Simulation summary

manganese silicon nitride [Cm] / SevenNet-0+D3(BJ) (machine-learned potential) / conventional cell volume (8 atoms): 80.15 Å³